First-principles data

a learned potential, quasi-harmonic to first order, on a structure that the potential relaxed and DFT didn't gives Tb2RuIn in Fm-3m, No. 225 a thermal expansion coefficient along the c axis at 300 K from a machine-learned potential of 10.6 10⁻⁶/K. a learned potential, quasi-harmonic to first order, on a structure that the potential relaxed and DFT didn't gives Rh5Zn2GaB2 in P4/mbm, No. 127 a thermal expansion coefficient along the c axis at 300 K from a machine-learned potential of 7.6 10⁻⁶/K. a learned potential, quasi-harmonic to first order, on a structure that the potential relaxed and DFT didn't gives Zr5Bi3As in P63/mcm a thermal expansion coefficient along the c axis at 300 K from a machine-learned potential of 15.5 10⁻⁶/K. PET-MAD, quasi-harmonic to first order, on a structure that the potential relaxed and DFT didn't predicts that KCuIn2S4 in I-4m2, No. 119 has a thermal expansion coefficient along the c axis at 300 K from a machine-learned potential of 12.6 10⁻⁶/K. a learned potential, quasi-harmonic to first order, on a structure that the potential relaxed and DFT didn't gives LuFe2B6 in Immm, No. 71 a thermal expansion coefficient along the c axis at 300 K from a machine-learned potential of 5.2 10⁻⁶/K. PET-MAD, quasi-harmonic to first order, on a structure that the potential relaxed and DFT didn't predicts that PaRh2In in Fm-3m, No. 225 has a thermal expansion coefficient along the c axis at 300 K from a machine-learned potential of 12.0 10⁻⁶/K. a learned potential, quasi-harmonic to first order, on a structure that the potential relaxed and DFT didn't gives PrNi4In in F-43m, No. 216 a thermal expansion coefficient along the c axis at 300 K from a machine-learned potential of 13.3 10⁻⁶/K. a learned potential, quasi-harmonic to first order, on a structure that the potential relaxed and DFT didn't predicts that LuCo6Ni6B6 in R-3m, No. 166 has a thermal expansion coefficient along the c axis at 300 K from a machine-learned potential of 5.3 10⁻⁶/K. a learned potential, quasi-harmonic to first order, on a structure that the potential relaxed and DFT didn't predicts that Sr4LaRh6P6 in Im-3m has a thermal expansion coefficient along the c axis at 300 K from a machine-learned potential of 10.8 10⁻⁶/K. PET-OMAD, quasi-harmonic to first order (on a structure that the potential relaxed and DFT didn't) predicts that ZrMoP in P-62m, No. 189 has a thermal expansion coefficient along the c axis at 300 K from a machine-learned potential of 12.3 10⁻⁶/K. a learned potential, quasi-harmonic to first order, on a structure that the potential relaxed and DFT didn't predicts that Zr5ZnSn3 in P63/mcm has a thermal expansion coefficient along the c axis at 300 K from a machine-learned potential of 12.3 10⁻⁶/K. a learned potential, quasi-harmonic to first order, on a structure that the potential relaxed and DFT didn't gives CaIr2SiP in I4mm, No. 107 a thermal expansion coefficient along the c axis at 300 K from a machine-learned potential of 11.8 10⁻⁶/K. a learned potential, quasi-harmonic to first order, on a structure that the potential relaxed and DFT didn't predicts that YC in Pnma, No. 62 has a thermal expansion coefficient along the c axis at 300 K from a machine-learned potential of 12.1 10⁻⁶/K. PET-OMat, quasi-harmonic to first order, on a structure that the potential relaxed and DFT didn't predicts that Ni2MnO4 in Cmmm, No. 65 has a thermal expansion coefficient along the c axis at 300 K from a machine-learned potential of 8.9 10⁻⁶/K. a learned potential, quasi-harmonic to first order, on a structure that the potential relaxed and DFT didn't predicts that LaPt3P in P4/nmm has a thermal expansion coefficient along the c axis at 300 K from a machine-learned potential of -1.3 10⁻⁶/K.